Simulation summary

r²SCAN with spin–orbit coupling gives monoclinic Sr3CdTa2O9 (C2) an electronic band gap at the r2SCAN+SOC level of 4.09 eV.
rVV10 predicts that monoclinic InGaSe3 (C2/m) (remark: without LO-TO splitting) has an ω_max(Γ) of 248 cm⁻¹.